HISS+SOC run on Zr3SnCGe3 in P3m1, #156 finished: unit cell volume = 165.1 Å³, number of formula units Z = 1
r2SCAN meta-GGA run on Pt2B in P6_3/mmc, #194 finished: unit cell volume (Z = 2) = 76.74 Å³